Task: estimate the r2SCAN result for HfSi5C6 (R3).
Answer: volume of the unit cell (hexagonal axes) 400.6 Å³ and number of atoms in the cell 36

Q: What does HISS give for ordered PbSe₀.₈Te₀.₂ (#12)?
A: The unit-cell volume is 601.8 Å³ and the number of atoms in the cell is 20.

Q: What does AM05 give for Ba2CaSeO6 (Fm-3m)?
A: The cell volume is 556.3 Å³ and the number of formula units Z is 4.

Task: estimate the PET-OMat-S (machine-learned potential) result for ZrTa₂Al₄ (#139).
Answer: unit-cell volume (14 atoms) 248.3 Å³ and volume per atom 17.74 Å³

Task: estimate the LDA result for InAsO₄ (#88).
Answer: cell volume 253.6 Å³ and number of formula units Z 4

Task: estimate the r2SCAN+U result for CoBO₃ (#20).
Answer: volume of the unit cell 178.4 Å³, number of formula units Z 4 and volume per atom 8.920 Å³

Q: What does r2SCAN+rVV10 give for Zn3AlCrN4 (P21/c)?
A: The volume of the conventional unit cell is 382.3 Å³, the number of formula units Z is 4 and the volume per atom is 10.62 Å³.

Task: estimate the r2SCAN+D3(BJ) result for K₂YBiS₄ (#10).
Answer: cell volume (Z = 1) 208.5 Å³ and volume per atom 26.07 Å³

Q: What does PET-OMAD-S (machine-learned potential) give for Ca₂Ru (#225)?
A: The volume of the unit cell is 308.1 Å³, the number of atoms in the cell is 12 and the volume per atom is 25.67 Å³.

Q: What does r2SCAN+rVV10 give for Sr₆NiPt (#149)?
A: The volume of the unit cell is 328.4 Å³ and the number of formula units Z is 1.

Task: estimate the r2SCAN result for Fe₆ZnAlC₂ (#166).
Answer: volume of the conventional unit cell (hexagonal axes) 337.2 Å³, number of formula units Z 3 and volume per atom 11.24 Å³

Task: estimate the PBEsol result for Fe₈Mn₃Pt₂Ni₃ (#38) (remark: doubtful).
Answer: unit-cell volume (32 atoms) 369.2 Å³ and volume per atom 11.54 Å³

Q: What does r2SCAN give for Zr₂SiAs₃ (#115)?
A: The unit cell volume (Z = 1) is 111.3 Å³.

Task: estimate the AM05 result for Pt3Al (R-3m).
Answer: volume of the unit cell (hexagonal axes, Z = 3) 173.2 Å³

Q: What does PET-MAD-S 1.6 (machine-learned potential) give for InAl3AsSb3 (P3m1)?
A: The cell volume is 232.6 Å³ and the number of formula units Z is 1.

Task: estimate the r2SCAN+rVV10 result for C₁₁H₁₈Cl₃N₃O₃ (#7).
Answer: unit-cell volume (76 atoms) 735.7 Å³

Task: estimate the HSE06 result for GeSiB39As39 (Pmm2).
Answer: conventional cell volume (Z = 1) 1100 Å³ and volume per atom 13.75 Å³

Task: estimate the PBEsol result for CoCu4NiAl6 (P2/m).
Answer: volume of the unit cell 148.4 Å³ and number of formula units Z 1

Task: estimate the HSE06 result for MoIrGe (F-43m).
Answer: cell volume V (12 atoms) 202.7 Å³

Q: What does HSE06 give for Rb₂SnBr₂Cl₄ (#139)?
A: The cell volume is 584.3 Å³ and the number of atoms in the cell is 18.

Q: What does LDA give for hcp Tc (#194)?
A: The unit-cell volume (2 atoms) is 27.51 Å³.

Task: estimate the r2SCAN result for AuSi (#62).
Answer: volume of the conventional unit cell (8 atoms) 150.5 Å³

Task: estimate the MS-B86bl result for MnNi₂Li (#225).
Answer: unit cell volume 182.4 Å³ and number of atoms in the cell 16

Task: estimate the r2SCAN result for TiW2CrN2 (P4mm).
Answer: unit cell volume (Z = 1) 66.86 Å³ and volume per atom 11.14 Å³